Computed values

With r²SCAN, we obtain for intermetallic Sc$_2$RuBi [P4/mmm, #123] a Sc-3d N(E$_F$) per eV per Sc atom of 0.28, a Ru-4d N(E$_F$) per eV per Ru atom of 0.099, a Bi-6s N(E$_F$) per eV per Bi atom of 0.043 and a Bi-6p N(E$_F$) per eV per Bi atom of 0.27.